Within r2SCAN, SrMgAg [Pnma, orthorhombic] is found to have a states at the Fermi level of 0.57 per eV per atom. Within HSE06, KAg4NBr2 [R-3m, rhombohedral] is found to have a density of states within about 0.4 eV of the Fermi level of 0.088 states/eV per atom. Within r2SCAN+rVV10, Na2AgICl6 [P1] is found to have a mean electron mass of 0.89 m_e. CuAu-ordered Ga0.5Al0.5N was studied in PBEsol, where its lowest optical phonon at the zone centre (negative if imaginary) equals 251.5 cm⁻¹, its lattice thermal conductivity across the c axis at 300 K equals 145.8 W/(m K) and its mean lattice thermal conductivity at 300 K with a single isotope of each element equals 141.6 W/(m K). Ti3NiIr2In2Ga [Amm2, orthorhombic] was studied in r2SCAN, where its states at Fermi level with spin-orbit coupling equals 0.24 per eV per atom. Hf6C3N [C2, monoclinic] was studied in r2SCAN, where its density equals 12.66 g/cm³, its mean distance to the nearest neighbour equals 2.245 Å, its lattice constant a equals 5.618 Å, its lattice constant b equals 9.834 Å, its lattice constant c equals 5.616 Å and its β of the conventional cell equals 108.6 °. Ba2InBiP [P21/m, monoclinic] was studied in r2SCAN+rVV10, where its field gradient Vzz (In) equals -10.7 ×10²¹ V/m², its field gradient's asymmetry (In) equals 0.21, its quadrupole coupling size (In) equals 199 MHz, its highest NQR line (In) equals 33.1 MHz, its field gradient Vzz (Bi) equals -41.0 ×10²¹ V/m² and its field gradient's asymmetry (Bi) equals 0.48. Zr2NiGe [P21/m, monoclinic] was studied in r2SCAN, where its volume equals 17.9 Å³/atom. Within AM05, U2Co3Ge [P63/mmc, hexagonal] (remark: doubtful) is found to have an energy of formation of -0.40 eV/atom. Pr4O3Br4 [Pmm2, orthorhombic] was studied in r2SCAN, where its hole density of states mass equals 5.6 m_e and its effective density of valence states at 300 K equals 3.3e+20 per cm³. Within r2SCAN+U, BiMn(BO3)2 [P-1, triclinic] is found to have a field gradient Vzz (Bi) of -19.6 ×10²¹ V/m², a field gradient's asymmetry (Bi) of 0.11, a quadrupole coupling size (Bi) of 200 MHz, a highest NQR line (Bi) of 33.3 MHz, a field gradient Vzz (Mn) of -5.15 ×10²¹ V/m² and a field gradient's asymmetry (Mn) of 0.15. Within r2SCAN+rVV10, the (100) face of TlFeS2 [C2/m, monoclinic] (film thickness 15.1 Å) (remark: not the ground state; doubtful) is found to have a density of states within about 0.2 eV of the Fermi level of 0.706 states/eV per atom. SO2 (sulfur dioxide) [P42/mnm, tetragonal] was studied in TASK, where its density of states within about 0.2 eV of the Fermi level equals 0.098 states/eV per atom. Within HSE06 with spin–orbit coupling, Sn0.125Si0.875/Ge0.65625Si0.34375, (001) orientation, at the in-plane lattice constant of Si0.25Ge0.75 is found to have an electron barrier from the first layer into the second of 0.309 eV, a hole barrier from the first layer into the second of -0.192 eV, a computed first layer's gap of 0.768 eV and a computed second layer's gap of 0.886 eV. RbK2GdTa2O8 [P-3m1] was studied in r2SCAN, where its Curie Weiss temperature equals -1.0 K. Within r2SCAN+rVV10, InGeTe3 [P-31m, trigonal] (T = 600 K) is found to have a median speed (heat carriers along the best direction) of 1.5 km/s and a median lifetime (heat carriers along the best direction) of 7.3 ps. Within r2SCAN+rVV10, ScTeSe4 [C2/m, monoclinic] is found to have a field gradient Vzz (Sc) of 0.97 ×10²¹ V/m², a field gradient's asymmetry (Sc) of 0.74, a quadrupole coupling size (Sc) of 5.15 MHz, a highest NQR line (Sc) of 1.04 MHz, a field gradient Vzz (Te) of 4.89 ×10²¹ V/m² and a field gradient's asymmetry (Te) of 0.13. ZnSiO3 [Ibam] was studied in r2SCAN, where its highest polar longitudinal frequency equals 1142 cm-1. Within r2SCAN, the (010) face of Y2Mo3Si4 [P21/c, monoclinic] (terminated by YMo over Si) is found to have an outer atoms move out from slab middle (Mo) of -0.26 Å and an outer atoms move out from slab middle (Y) of 0.08 Å. Within HSE06+BSE, AlGaO3 [C2/c, monoclinic] (under biaxial strain of +1.6% in the (001) plane) is found to have a refractive index at 589 nm with excitons of 1.904. Within r2SCAN with HSE06 band edges, S on Si's site in HP2-SiS2 [P21/c] (site 4e at 0.2 0.13 0.66) is found to have a unpaired electrons (charge +2) of 0.00, a unpaired electrons (charge +1) of 1, a unpaired electrons (charge 0) of 0.00, a unpaired electrons (charge -1) of 1 and a unpaired electrons (charge -2) of 0.00. Within r2SCAN+D3(BJ), V3S4Se2 [P3m1, trigonal] is found to have a density of 4.415 g/cm³, a mean distance to the nearest neighbour of 2.381 Å, a lattice constant a of 3.301 Å, a lattice constant c of 17.50 Å and a mean distance from the V site to its 6 nearest neighbours of 2.399 Å. Sc4PtZnGa2 [R-3m, rhombohedral] was studied in r2SCAN, where its permittivity at 633 nm (ε1) equals 2.1 and its permittivity at 633 nm (ε2) equals 17. Holes in BiNb3O9 [P21/m] was studied in HSE06 with spin–orbit coupling, where its Seebeck coefficient at 600 K (doping 1e+18 per cm³) equals 720 μV/K, its Seebeck coefficient at 600 K (doping 1e+19 per cm³) equals 522 μV/K, its Seebeck coefficient at 600 K (doping 1e+20 per cm³) equals 324 μV/K and its Seebeck coefficient at 600 K (doping 1e+21 per cm³) equals 133 μV/K. A Nb-site vacancy (VNb) in sulvanite-type copper niobium sulfide (growth conditions giving the lowest defect formation energy) was studied in r2SCAN with HSE06 band edges, where its formation energy with Fermi level at valence band top (charge -2) equals 5.21 eV, its formation energy with Fermi level at valence band top (charge -3) equals 8.21 eV and its formation energy with Fermi level at valence band top (charge -4) equals 11.13 eV. Ba2TlTaO6 [Fm-3m, cubic] was studied in PBEsol, where its mean electronic relative permittivity equals 5.307, its long-wavelength refractive index (mean over directions) equals 2.304 and its birefringence (extraordinary less ordinary index) equals 0.000. HfPt3 on GaAs(001) was studied in r2SCAN with HSE06 band edges (remark: this method failed its lab check), where its electron barrier equals 0.65 eV and its hole barrier equals 0.57 eV. Within r2SCAN, Sr4Nb5O15 [C2/m, monoclinic] is found to have a shear modulus of 103 GPa and a Young's modulus of 262 GPa. Within r2SCAN+rVV10, Sr3CaY3Te8 [R-3m, rhombohedral] is found to have a colour CIELAB (L*) of 55, a colour CIELAB (a*) of 3, a colour CIELAB (b*) of -13 and a colour CIELAB (C*) of 14. a-Sn0.77Zn0.23O1.77 was studied in r2SCAN+rVV10 (remark: a learned potential made the glass; this method failed its lab check; its conductivities tend to be low), where its Allen-Feldman thermal conductivity at 300 K equals 0.810 W/(m K) and its thermal diffusivity at 300 K equals 0.323 mm²/s. PdInF6 [P-1] was studied in r2SCAN, where its gap slope with pressure equals 21.0 meV/GPa, its computed gap slope with log volume equals -0.64 eV, its computed least direct gap slope with log volume equals -0.64 eV, its log moment slope with log volume equals -0.11 and its hydrostatic bulk modulus equals 30.4 GPa. Li4Dy3TmS8 [R-3m, rhombohedral] was studied in HSE06 (remark: 4f levels left out), where its computed band gap equals 2.85 eV.